Simulation summary

We ran r²SCAN+rVV10 on At6Fr2Pa (Fm-3m) and found that its size of the spin moment per protactinium atom with spin-orbit interaction included is 1.00 Bohr magnetons.
When CoO6Pt3 (Cmmm) is calculated with r²SCAN+U, the size of the spin moment per cobalt atom with spin-orbit interaction included is 2.66 Bohr magnetons.
When Cs2PuSe3 (C2/c) is calculated with r²SCAN+rVV10, the size of the spin moment per plutonium atom with spin-orbit interaction included is 3.87 Bohr magnetons and the total spin moment (SOC included) is 3.87 μB per formula unit.
When Tl2MnInO6 (P1) is calculated with r2SCAN meta-GGA, the size of the spin moment per manganese atom with spin-orbit interaction included is 3.22 Bohr magnetons.
We ran r2SCAN meta-GGA on MnO6PaPt (C2/c) and found that its size of the spin moment per manganese atom with spin-orbit interaction included is 3.31 Bohr magnetons.
When CoHfInRu (F-43m) is calculated with r2SCAN meta-GGA, the size of the spin moment per cobalt atom with spin-orbit interaction included is 1.00 Bohr magnetons.
When IOTi (Pmmn) is calculated with r²SCAN+U+rVV10, the size of the spin moment per titanium atom with spin-orbit interaction included is 0.70 Bohr magnetons and the total spin moment (SOC included) is 1.00 μB per formula unit.
We ran r2SCAN meta-GGA on Fe4HfSc (F-43m) and found that its size of the spin moment per scandium atom with spin-orbit interaction included is 0.65 Bohr magnetons, its size of the spin moment per hafnium atom with spin-orbit interaction included is 0.72 Bohr magnetons, its size of the spin moment per iron atom with spin-orbit interaction included is 2.48 Bohr magnetons and its total spin moment (SOC included) is 7.02 μB per formula unit.
When CrTe4Ti (P2/m) is calculated with r²SCAN+rVV10, the size of the spin moment per chromium atom with spin-orbit interaction included is 2.99 Bohr magnetons.
We ran r²SCAN+U+rVV10 on Br8Co2CsTl (P-1) and found that its size of the spin moment per cobalt atom with spin-orbit interaction included is 2.77 Bohr magnetons and its size of the spin moment per bromine atom with spin-orbit interaction included is 0.15 Bohr magnetons.
When CuF6PbRb2 (I4/m) is calculated with r2SCAN meta-GGA, the size of the spin moment per copper atom with spin-orbit interaction included is 0.75 Bohr magnetons.
We ran r2SCAN meta-GGA on AlIrO4 (Cmmm) and found that its size of the spin moment per iridium atom with spin-orbit interaction included is 0.53 Bohr magnetons.
When BaF6MnSn (P3) is calculated with r²SCAN+U, the size of the spin moment per manganese atom with spin-orbit interaction included is 4.21 Bohr magnetons.
When Na2PuBr2Cl4 (C2/m) is calculated with r²SCAN+rVV10, the size of the spin moment per plutonium atom with spin-orbit interaction included is 3.69 Bohr magnetons and the total spin moment (SOC included) is 3.86 μB per formula unit.
When AmO4Rb4 (C2/m) is calculated with r2SCAN meta-GGA, the size of the spin moment per americium atom with spin-orbit interaction included is 4.42 Bohr magnetons and the total spin moment (SOC included) is 4.83 μB per formula unit.
We ran r2SCAN meta-GGA on Fe5MnTa6 (Immm) and found that its size of the spin moment per tantalum atom with spin-orbit interaction included is 0.25 Bohr magnetons, its size of the spin moment per iron atom with spin-orbit interaction included is 1.57 Bohr magnetons and its total spin moment (SOC included) is 5.02 μB per formula unit.
When Br4Cl2NpRb2 (C2/m) is calculated with r²SCAN+U, the size of the spin moment per neptunium atom with spin-orbit interaction included is 2.74 Bohr magnetons.
We ran r²SCAN+U+rVV10 on I6MnNaRb2 (R-3m) and found that its size of the spin moment per manganese atom with spin-orbit interaction included is 4.42 Bohr magnetons.
We ran r²SCAN+rVV10 on Cs2I6InYb (Fm-3m) and found that its size of the spin moment per ytterbium atom with spin-orbit interaction included is 0.30 Bohr magnetons.
When Rb2MoI2Cl4 (I4/mmm) is calculated with r²SCAN+U+rVV10, the size of the spin moment per molybdenum atom with spin-orbit interaction included is 1.43 Bohr magnetons.
We ran r²SCAN+U on CuNiO6Pt2 (Cmmm) and found that its size of the spin moment per copper atom with spin-orbit interaction included is 0.69 Bohr magnetons.
When Cr3W (Fm-3m) is calculated with r2SCAN meta-GGA, the size of the spin moment per tungsten atom with spin-orbit interaction included is 0.72 Bohr magnetons and the total spin moment (SOC included) is 0.06 μB per formula unit.
We ran r²SCAN+rVV10 on Ag2I6Tc (R-3) and found that its size of the spin moment per technetium atom with spin-orbit interaction included is 2.22 Bohr magnetons.
When BiFeIn2O6 (R3) is calculated with r²SCAN+U, the size of the spin moment per iron atom with spin-orbit interaction included is 4.00 Bohr magnetons.